tetragonal SrMgHgN₂ (space group I4mm) was studied in DFT-r2SCAN, where its volume of the unit cell equals 173.7 Å³ and its number of atoms in the cell equals 10.
tetragonal Li₂Rh (space group I4/mcm) was studied in DFT-r2SCAN, where its unit cell volume (Z = 4) equals 195.2 Å³ and its volume per atom equals 16.27 Å³.
Within DFT-PBEsol, tetragonal Na₂ZnHgAs₂ (space group P-4m2) is found to have a unit cell volume of 130.6 Å³ and a number of atoms in the cell of 6.
Within DFT-PBE, La5Sn3 (space group P63/mcm) is found to have a unit cell volume of 551.7 Å³, a number of formula units Z of 2 and a volume per atom of 34.48 Å³.
Within vdW-DF-C09, CsCl-type ZrRh is found to have a cell volume V (Z = 1) of 34.65 Å³ and a volume per atom of 17.33 Å³.
trigonal Rb₃AcNb₂O₈ (space group P-3m1) was studied in DFT-r2SCAN, where its unit cell volume (Z = 1) equals 288.5 Å³.
Within r2SCAN+rVV10, monoclinic C₁₂H₁₄CdI₂N₂ (space group C2/c) is found to have a unit cell volume of 1490 Å³, a number of formula units Z of 4 and a volume per atom of 12.02 Å³.
orthorhombic Nb (space group Fddd) was studied in DFT-HSE06, where its unit cell volume equals 145.3 Å³ and its number of atoms in the cell equals 8.